{"formula": "CaAlGa3O7", "sg": "P1, no. 1", "case": "+2% strain along the [010] axis, no transverse cell relaxation", "xc": "CHGNet 0.3.0 (machine-learned potential)", "remark": "without LO-TO splitting", "highest zone-center phonon [cm⁻¹]": 780}
{"formula": "Zr2WC2", "sg": "R3m, no. 160", "xc": "PET-OMat-S (machine-learned potential)", "remark": "without LO-TO splitting", "highest zone-center phonon [cm⁻¹]": 594}
{"formula": "AgHg2AlTe4", "sg": "I-42m", "xc": "PBEsol", "remark": "without LO-TO splitting", "highest zone-center phonon [cm⁻¹]": 293}
{"formula": "Ba2SrSb2", "sg": "P-3m1, no. 164", "xc": "r2SCAN", "remark": "without LO-TO splitting", "highest zone-center phonon [cm⁻¹]": 119}